Simulation summary

According to r2SCAN, Cr2 P2 Sr1 (I4/mmm, #139) has a plasma frequency of 3.31 eV, a root mean square (RMS) electron velocity on the Fermi surface of 4.17 ×10⁵ m/s, a ρλ of 19.1 ×10⁻¹⁶ Ω m², an ωp,min of 1.84 eV, a Drude plasma energy (maximum over directions) of 3.84 eV and a product of bulk resistivity and mean free path (ρ0λ) along the optimal axis of 14.0 ×10⁻¹⁶ Ω m². At the r2SCAN level, Al1 La2 Rh2 (Immm, #71) shows a plasma frequency of 3.36 eV, a root mean square (RMS) electron velocity on the Fermi surface of 3.66 ×10⁵ m/s, a ρλ of 18.4 ×10⁻¹⁶ Ω m², an ωp,min of 2.42 eV, a Drude plasma energy (maximum over directions) of 4.21 eV and a product of bulk resistivity and mean free path (ρ0λ) along the optimal axis of 13.4 ×10⁻¹⁶ Ω m². At the r2SCAN level, Ni3 Sr1 Zn6 (R3m, #160) shows a plasma frequency of 3.48 eV, a root mean square (RMS) electron velocity on the Fermi surface of 4.67 ×10⁵ m/s, a ρλ of 20.1 ×10⁻¹⁶ Ω m², an ωp,min of 3.23 eV, a Drude plasma energy (maximum over directions) of 3.94 eV and a product of bulk resistivity and mean free path (ρ0λ) along the optimal axis of 16.8 ×10⁻¹⁶ Ω m². At the r2SCAN level, Y2MnPdC (P4/mmm) shows a plasma frequency of 3.15 eV, a root mean square (RMS) electron velocity on the Fermi surface of 3.79 ×10⁵ m/s, a ρλ of 20.2 ×10⁻¹⁶ Ω m², an ωp,min of 2.66 eV, a Drude plasma energy (maximum over directions) of 3.96 eV and a product of bulk resistivity and mean free path (ρ0λ) along the optimal axis of 13.9 ×10⁻¹⁶ Ω m².